{"compound": "Zr4N4SO", "space_group": "Cm", "method": "SevenNet-0+D3(BJ) (machine-learned potential)", "volume of the conventional unit cell [Å³]": 322.0, "number of atoms in the cell": 20}
{"compound": "Lu₂Rh₁₇", "space_group": "R-3m, rhombohedral", "method": "DFT-r2SCAN", "volume of the conventional unit cell (hexagonal axes) [Å³]": 881.8, "number of formula units Z": 3}
{"compound": "ZnPtS2", "space_group": "P2/m", "method": "r2SCAN+rVV10", "volume of the conventional unit cell [Å³]": 1522, "number of formula units Z": 20, "volume per atom [Å³]": 19.03}
{"compound": "NaTiSe2", "space_group": "I-4m2", "method": "DFT-PBEsol", "volume of the conventional unit cell [Å³]": 188.7, "number of formula units Z": 2}
{"compound": "HfWS₅", "space_group": "I4mm, tetragonal", "method": "WC", "volume of the conventional unit cell [Å³]": 479.0, "number of formula units Z": 2, "volume per atom [Å³]": 34.21}
{"compound": "YAu₃", "space_group": "Pmmn, orthorhombic", "method": "PBE+D3", "volume of the conventional unit cell [Å³]": 154.9, "number of atoms in the cell": 8}
{"compound": "CrUOSe₂", "space_group": "C2/m, monoclinic", "method": "DFT-r2SCAN", "volume of the conventional unit cell [Å³]": 368.0, "number of atoms in the cell": 20, "volume per atom [Å³]": 18.40}
{"compound": "Sr₅MgSe₄S₂", "space_group": "C2/m, monoclinic", "method": "DFT-r2SCAN", "volume of the conventional unit cell [Å³]": 675.9, "number of atoms in the cell": 24}